First-principles data

Q: What does EAM (force field) give for Fe6Co2Pt (space group Immm)?
A: The cell volume V is 206.5 Å³ and the number of formula units Z is 2.

Task: estimate the r²SCAN result for InAs.
Answer: cell volume V (Z = 4) 228.0 Å³ and volume per atom 28.50 Å³

Task: estimate the r2SCAN+rVV10 result for Zn2GaO2N (space group Cmc21).
Answer: cell volume V 278.6 Å³, number of atoms in the cell 24 and volume per atom 11.61 Å³

Task: estimate the r²SCAN result for cubic Rh₄Ga₄Cu₆YLaO₂₄ (space group No. 203).
Answer: cell volume V 3190 Å³ and number of formula units Z 8

Q: What does PET-OMat-S (machine-learned potential) give for orthorhombic BiCu₂In (space group No. 59)?
A: The cell volume V (Z = 2) is 163.6 Å³.

Q: What does r²SCAN give for O'3-NiNaO₂ (space group No. 12)?
A: The cell volume V is 77.95 Å³, the number of atoms in the cell is 8 and the volume per atom is 9.744 Å³.

Task: estimate the r²SCAN result for cubic BePtGe (space group No. 216).
Answer: cell volume V 183.8 Å³ and number of atoms in the cell 12

Q: What does r²SCAN give for tetragonal Al₃AgAs₂Se₂ (space group No. 115)?
A: The cell volume V (Z = 1) is 190.3 Å³.

Task: estimate the GGA-PBEsol result for rhombohedral Ta₂LiKSe₆ (space group No. 146).
Answer: cell volume V (hexagonal axes) 706.7 Å³, number of atoms in the cell 30 and volume per atom 23.56 Å³

Q: What does GGA-PBE give for orthorhombic GeSc₂Se₂Te₂ (space group No. 44)?
A: The cell volume V (14 atoms) is 374.1 Å³.

Q: What does GGA-PBEsol give for monoclinic Y₂Si₂Se₇ (space group No. 12)?
A: The cell volume V (Z = 2) is 601.2 Å³.

Q: What does r²SCAN give for tetragonal GaZn₃Ni₄ (space group No. 123)?
A: The cell volume V is 93.20 Å³ and the number of atoms in the cell is 8.

Q: What does r²SCAN give for LaTiVN4 (space group Pna21)?
A: The cell volume V is 405.4 Å³ and the number of atoms in the cell is 28.

Task: estimate the MACE-MPA-0 (machine-learned potential) result for PbSrZr2O6 (space group P4/mmm).
Answer: cell volume V 148.4 Å³ and number of formula units Z 1

Task: estimate the r2SCAN+D3(BJ)+SOC result for tetragonal Nb₂ZrCN₂ (space group No. 139).
Answer: cell volume V (12 atoms) 135.7 Å³

Q: What does r2SCAN+rVV10 give for CdZn3S4 (space group P-43m)?
A: The cell volume V is 165.4 Å³, the number of formula units Z is 1 and the volume per atom is 20.67 Å³.

Q: What does r²SCAN give for trigonal Tl₂Ti₄C₃ (space group No. 164)?
A: The cell volume V (Z = 1) is 127.4 Å³ and the volume per atom is 14.16 Å³.

Q: What does MS-B86bl give for tetragonal W₂TaHfGe₂ (space group No. 99)?
A: The cell volume V (6 atoms) is 100.1 Å³.

Q: What does SevenNet-0 (machine-learned potential) give for Sr2MgSn2O7 (space group P-421m)?
A: The cell volume V is 413.7 Å³ and the number of formula units Z is 2.

Task: estimate the GGA-PBEsol result for tetragonal GaCr₂ (space group No. 139).
Answer: cell volume V 72.54 Å³ and number of atoms in the cell 6

Q: What does HSE give for trigonal Mg₃PbSeTe₃ (space group No. 156)?
A: The cell volume V is 276.6 Å³, the number of formula units Z is 1 and the volume per atom is 34.58 Å³.

Q: What does HSE12 give for Cu3Au-type Ir₃Sc?
A: The cell volume V (4 atoms) is 59.61 Å³.

Task: estimate the r²SCAN result for triclinic Rb₄B₄Se₉S₃ (space group No. 1).
Answer: cell volume V 535.2 Å³, number of atoms in the cell 20 and volume per atom 26.76 Å³

Q: What does r2SCAN+D4 give for rhombohedral Al₂MgBa₂O₆ (space group No. 166)?
A: The cell volume V (hexagonal axes, 33 atoms) is 481.1 Å³.

Q: What does r²SCAN give for cubic AlAgPdZr (space group No. 216)?
A: The cell volume V (16 atoms) is 275.2 Å³.

Q: What does PET-OMat-S (machine-learned potential) give for tetragonal CuHfZr (space group No. 123)?
A: The cell volume V is 114.4 Å³ and the number of atoms in the cell is 6.

Q: What does optB86b-vdW give for monoclinic BiCsGeS₄ (space group No. 14)?
A: The cell volume V is 789.3 Å³ and the number of atoms in the cell is 28.

Task: estimate the GGA-PBEsol result for monoclinic Ag₂Pt₄SeS₅ (space group No. 8).
Answer: cell volume V 439.2 Å³ and number of formula units Z 2

Q: What does SCAN give for PbVS3 (space group Pm-3m)?
A: The cell volume V is 99.79 Å³, the number of atoms in the cell is 5 and the volume per atom is 19.96 Å³.

Task: estimate the r²SCAN result for orthorhombic VScO₃ (space group No. 62).
Answer: cell volume V 205.0 Å³ and number of atoms in the cell 20

Task: estimate the MACE-MPA-0 (machine-learned potential) result for tetragonal ZrHfBa₂P₄ (space group No. 99).
Answer: cell volume V (8 atoms) 233.2 Å³ and volume per atom 29.15 Å³

Task: estimate the GGA-PBE result for orthorhombic LiSbSe₂ (space group No. 47).
Answer: cell volume V (4 atoms) 92.97 Å³ and volume per atom 23.24 Å³